Task: estimate the r²SCAN result for hexagonal Sn2Pt4YCa (P-6m2, hexagonal).
Answer: bulk modulus 114 GPa

Q: What does PET-OMat-S+D3(BJ) (machine-learned potential) give for an ultrathin sheet of trigonal GaHgTeI (P3m1, trigonal) (thickness 1 layer)?
A: The cleavage energy is 0.27 J/m².

Q: What does r²SCAN give for CrB-type GaLa?
A: The net magnetic moment is 0.04 μB per atom.

Task: estimate the r²SCAN result for orthorhombic Sc2Si3 (Fdd2, orthorhombic).
Answer: bulk modulus 108 GPa

Task: estimate the r²SCAN result for trigonal Ga2Ag2MgCa (P-3m1, trigonal).
Answer: shear modulus 30.8 GPa, Young's modulus 78.9 GPa, Poisson ratio 0.28, density 5.66 g/cm³, hydrostatic bulk modulus 56.6 GPa and universal anisotropy index 0.85

Task: estimate the r²SCAN result for tetragonal Ni12Ca (I4/mmm, tetragonal) (remark: metallic, and in good metals electrons carry most of the heat).
Answer: bulk over shear modulus 2.08, longitudinal sound speed 5.79 km/s, transverse sound speed 3.14 km/s, mean sound speed 3.50 km/s, Debye temperature 457 K and minimum lattice thermal conductivity 1.3 W/(m K)

Task: estimate the r²SCAN+rVV10 with HSE06 band edges result for an Au(111) coating on Ta2O5(100).
Answer: electron barrier 0.84 eV
As measured, Au on Ta2O5 has a Schottky barrier for electrons of 1.6 eV (film, 298 K, gas-anodized oxide, Schottky emission).

Task: estimate the r²SCAN+rVV10 result for tetragonal AuBaTeF (P4/nmm, tetragonal).
Answer: energy above hull 56 meV/atom, cohesive energy 4.45 eV/atom, density 8.37 g/cm³ and formation energy with spin-orbit coupling -2.076 eV/atom

Task: estimate the RPA+ on HSE06's orbitals result for copper diffusing interstitially in orthorhombic YF3 (charge state +2, unpaired electrons: 1) (remark: this method missed its lab check).
Answer: migration barrier (along [0 1 0]) 1.82 eV

Task: estimate the r²SCAN with the coupling to phonons result for tetragonal Nb5As4 (I4/m, tetragonal).
Answer: Sommerfeld coefficient γ in r2SCAN, with any correction for spin-orbit coupling 9.27 mJ/(mol K²)

Task: estimate the r²SCAN result for cubic NpThK2O6 (Fm-3m, cubic).
Answer: energy above hull 69 meV/atom, cohesive energy 6.00 eV/atom, density 6.42 g/cm³ and formation energy with spin-orbit coupling -3.124 eV/atom

Q: What does r²SCAN give for rhombohedral Lu4Sr3O9 (R3, rhombohedral)?
A: The elastic constant (C15) is -4.2 GPa.

Task: estimate the r²SCAN result for tetragonal FeYC (P42/mmc, tetragonal).
Answer: volume 16.0 Å³ per atom

Task: estimate the r²SCAN result for HgCd2O3 (R-3m).
Answer: volume 15.1 Å³ per atom

Task: estimate the r²SCAN result for cubic In2Ca6N (Fm-3m, cubic).
Answer: lowest plasmon 1.10 eV, width of clear window above plasmon 0.00 eV, sunlight absorbed by an opaque piece 55 %, daylight through a 10 nm film 35 % and mean interband ε2 from 800 to 2500 nm 4.0

Task: estimate the r²SCAN result for WNi6Pt2 (P-1).
Answer: mean Bader basin volume (W) 13.0 Å³, mean Bader basin volume (Ni) 10.6 Å³ and mean Bader basin volume (Pt) 16.4 Å³

Task: estimate the r²SCAN+rVV10, against HSE06's band edges result for nitrogen at the oxygen position (NO) in triclinic TeSe3O (P1, triclinic).
Answer: defect's deepest level, from the nearer band edge 0.18 eV, defect's acceptor level, above the valence-band top 0.18 eV, defect's classical barrier to capture 0.61 eV and peak energy of the acceptor's emission 1.13 eV

Task: estimate the MS2 result for monoclinic SnInAg10 (C2/m, monoclinic).
Answer: density of states within about 0.4 eV of the Fermi level 0.275 states/eV per atom

Task: estimate the HSE06 result for triclinic FeSr2SbO6 (P-1, triclinic).
Answer: sizes of the largest moments within atomic spheres (Fe) 4.05 μB

Q: What does r²SCAN give for TaRuP (Pnma)?
A: The field gradient Vzz (Ta) is -13.7 ×10²¹ V/m², the field gradient's asymmetry (Ta) is 0.24, the quadrupole coupling size (Ta) is 1048 MHz, the highest NQR line (Ta) is 223 MHz, the field gradient Vzz (Ru) is -1.50 ×10²¹ V/m² and the field gradient's asymmetry (Ru) is 0.67.

Task: estimate the HSE06 + spin-orbit coupling result for holes in Ba5Sb4 (Cmce).
Answer: Seebeck coefficient at 900 K (doping 1e+18 per cm³) 152 μV/K, Seebeck coefficient at 900 K (doping 1e+19 per cm³) 316 μV/K, Seebeck coefficient at 900 K (doping 1e+20 per cm³) 208 μV/K and Seebeck coefficient at 900 K (doping 1e+21 per cm³) 38 μV/K

Task: estimate the r²SCAN result for the (011) surface plane of orthorhombic YLaO3 (Ibca, orthorhombic) (outermost layer LaO, subsurface O, from the bulk band edges).
Answer: surface electron affinity 0.38 eV

Task: estimate the r²SCAN result for trigonal GaInCu2O4 (P-3m1, trigonal).
Answer: mean on site force constant (Cu) 169 N/m, mean on site force constant (In) 330 N/m, mean on site force constant (Ga) 205 N/m and mean on site force constant (O) 227 N/m

Task: estimate the r²SCAN result for tetragonal PON (I41/a, tetragonal).
Answer: mean linear thermal expansion at 300 K in the full quasi-harmonic approximation by r2SCAN 5.0 10⁻⁶/K and share of the positive part of the expansion at 300 K that modes with a negative Grüneisen parameter cancel, by r2SCAN 32 %

Q: What does r²SCAN give for copper at the nickel position (CuNi) in half-Heusler BiNiZr (site fraction 1/8)?
A: The substitution energy is 1.39 eV.

Task: estimate the r²SCAN result for tetragonal In8IrSc2 (P4/mmm, tetragonal) (remark: metallic, and in good metals electrons carry most of the heat).
Answer: bulk over shear modulus 2.66, longitudinal sound speed 3.76 km/s, transverse sound speed 1.88 km/s, mean sound speed 2.11 km/s, Debye temperature 223 K and minimum lattice thermal conductivity 0.53 W/(m K)

Q: What does r²SCAN give for cubic Laves phase Co2Zr?
A: The plasma frequency is 3.21 eV, the rms Fermi velocity is 2.99 ×10⁵ m/s, the resistivity times mean free path is 15.6 ×10⁻¹⁶ Ω m² and the spin polarisation of current is 50 %.

Q: What does r²SCAN+DMFT at 600 K with a fixed double counting, paramagnetic give for Ti4Mn4H (I4/mmm) (double counting: fixed, bands: r2scan, kelvin: 600)?
A: The paramagnet's gap by DMFT is 0.0 eV, the mass enhancement by DMFT is 1.42, the electronic heat capacity coefficient γ by DMFT, per formula unit is 24.6 mJ/(mol K²), the paramagnet's largest lasting local moment along one axis by DMFT is 0.51 μB and the largest instantaneous local moment along one axis by DMFT is 1.95 μB.

Q: What does PET-MAD-S 1.6 (machine-learned potential) give for orthorhombic Zn5S2Te3 (Imm2, orthorhombic)?
A: The bulk modulus is 55 GPa.

Q: What does r²SCAN give for orthorhombic Pd2Si (Pnma, orthorhombic)?
A: The field gradient Vzz (Si) is -1.50 ×10²¹ V/m² and the field gradient's asymmetry (Si) is 0.29.

Q: What does r²SCAN+rVV10 give for monoclinic Sm2LaK3S6 (C2/m, monoclinic) (remark: 4f levels left out)?
A: The energy above hull is 2 meV/atom and the density is 3.80 g/cm³.

Task: estimate the r²SCAN result for orthorhombic AlNb3B4 (Pmmm, orthorhombic).
Answer: interband ε2 (0.5 eV) 41, interband ε2 (0.75 eV) 36, interband ε2 (1 eV) 28, interband ε2 (1.25 eV) 20, interband ε2 (1.5 eV) 23 and interband ε2 (2 eV) 21